Calculated properties

rock-salt yttrium mononitride [Fm-3m] by BLYP (remark: doubtful: it includes the strain energy of another functional's geometry) -> formation energy -2.00 eV/atom [experiment: formation enthalpy = -71.5 kcal/mol (fcc, 298 K)]
Mg<sub>2</sub>VB<sub>6</sub> [R-3m] by PBE -> formation energy -0.26 eV/atom
La<sub>2</sub>Bi [I4/mmm] by SevenNet-0 (machine-learned potential) -> formation energy -0.76 eV/atom
PNH<sub>3</sub>Cl<sub>3</sub> [P1], non-spin-polarized by r²SCAN+D4 -> formation energy -0.65 eV/atom
Li<sub>2</sub>LaPd<sub>2</sub> [I4/mmm] by PBEsol -> formation energy -0.50 eV/atom
Cs<sub>3</sub>Mo<sub>5</sub>S<sub>10</sub>Br<sub>3</sub> [Pmn2<sub>1</sub>] by r²SCAN+rVV10 -> formation energy -1.25 eV/atom
AgInS<sub>2</sub> (AIS) [R-3m] by r²SCAN+rVV10 -> formation energy -0.55 eV/atom
In<sub>2</sub>(TeO<sub>3</sub>)<sub>3</sub> [Pnma] by r²SCAN -> formation energy -1.39 eV/atom
CdFe2S4 [I-4] by r²SCAN+rVV10 -> formation energy -0.56 eV/atom
CaAl<sub>6</sub> [Pm-3m] by LDA (remark: doubtful: it includes the strain energy of another functional's geometry) -> formation energy 0.52 eV/atom
CaCuSe<sub>2</sub> [P4/mmm] by SevenNet-l3i5 (machine-learned potential) -> formation energy -0.89 eV/atom
ScIn2P3S12 [I-4] by r²SCAN+rVV10 -> formation energy -0.63 eV/atom
UO<sub>2</sub>F<sub>2</sub> (uranyl difluoride) [R-3m] by HSE06+D3 -> formation energy -3.42 eV/atom [experiment: formation enthalpy = -1653.5 kJ/mol (single crystal, 298.15 K, solution calorimetry)]
Mo5Si6 [I4/mmm] by r²SCAN -> formation energy -0.13 eV/atom
cubic potassium hexabromostannate by r²SCAN -> formation energy -1.35 eV/atom [experiment: K2SnBr6 (phase not stated): formation enthalpy = -1218 kJ/mol (298 K)]
LiNiSn [P4/nmm] by r²SCAN -> formation energy -0.22 eV/atom
ScCuAs2 [No. 129] by PET-OMAD-S (machine-learned potential) -> formation energy -0.76 eV/atom
K4Ag2O [I4/mmm] by r²SCAN+rVV10 -> formation energy -0.38 eV/atom
LaBN [C2/m] by r²SCAN -> formation energy -1.23 eV/atom
BaAgHTe [P3m1] by HSE06 -> formation energy -0.92 eV/atom
NbN [Fm-3m] by SevenNet-l3i5 (machine-learned potential) -> formation energy -0.90 eV/atom [experiment: NbN (phase not stated): formation enthalpy = -59 kcal/mol, or -1.28 eV/atom (298 K)]
Sc<sub>2</sub>TiAlC<sub>4</sub> [Immm] by r²SCAN -> formation energy -0.52 eV/atom
Nb<sub>5</sub>CN<sub>4</sub> [I4/m] by PBEsol -> formation energy -1.09 eV/atom
Tl<sub>2</sub>Ba<sub>3</sub>I<sub>8</sub> [Pnma] by r²SCAN+rVV10 -> formation energy -1.65 eV/atom